formula & symmetry & system & experiment & functional & remark & result \\
\hline
Ta3Sn & Pm-3n & - & - & GGA-PBEsol & - & average DOS within approximately ±0.2 eV of the Fermi level 1.165 states/eV per atom \\
rocksalt titanium nitride & - & (110) biaxial strain, ε = -0.5% & unstrained TiN (Fm-3m): plasma energy 7 eV & GGA-PBEsol & - & average DOS within approximately ±0.2 eV of the Fermi level 0.400 states/eV per atom; average band velocity magnitude at E$_F$ 7.344 10⁵ m/s; unscreened plasma energy averaged over polarisation directions 7.965 eV; mean ρ$_0$ × λ over crystal directions 5.932 10⁻¹⁶ Ω m²; E$_{strained}$ − E$_{unstrained}$ 0.878 meV per atom; ⟨σ$_∥$⟩ (tension positive) -3.122 GPa \\
gamma-titanium aluminide & P4/mmm & (001) biaxial strain, ε = +3% & - & LDA & - & average DOS within approximately ±0.2 eV of the Fermi level 0.935 states/eV per atom; average band velocity magnitude at E$_F$ 3.616 10⁵ m/s; unscreened plasma energy averaged over polarisation directions 4.753 eV; ħω_p,ab 4.950 eV; free-carrier plasma energy in the c direction 4.332 eV; mean ρ$_0$ × λ over crystal directions 8.842 10⁻¹⁶ Ω m² \\
KTaSe$_3$ & Pm$\bar{3}$m & - & - & GGA-PBEsol & - & average DOS within approximately ±0.2 eV of the Fermi level 0.419 states/eV per atom; G$_{Hill}$ 34.58 GPa; E$_{Hill}$ 89.59 GPa; C11 151.3 GPa; C12 33.82 GPa; C44 23.90 GPa \\
rocksalt tin arsenide & Fm$\bar{3}$m & - & - & r²SCAN & - & average DOS within approximately ±0.2 eV of the Fermi level 0.307 states/eV per atom; average band velocity magnitude at E$_F$ 15.12 10⁵ m/s \\
rocksalt niobium carbide & - & +0.75% axial strain in the [001] direction & - & r²SCAN & - & average DOS within approximately ±0.2 eV of the Fermi level 0.356 states/eV per atom; average band velocity magnitude at E$_F$ 8.395 10⁵ m/s; unscreened plasma energy averaged over polarisation directions 7.632 eV; ħω_p,ab 7.652 eV; free-carrier plasma energy in the c direction 7.591 eV; mean ρ$_0$ × λ over crystal directions 7.182 10⁻¹⁶ Ω m² \\
SnSi$_3$C$_2$Ge$_2$ & P3m1 & - & - & r²SCAN & - & average DOS within approximately ±0.2 eV of the Fermi level 0.084 states/eV per atom \\
L12 trinickel silicide & - & at 1.5 GPa & - & r²SCAN & doubtful & average DOS within approximately ±0.2 eV of the Fermi level 0.465 states/eV per atom \\